CrSCl [P3m1, no. 156] by SCAN0 -> magnetic moment 3.0 μB per formula unit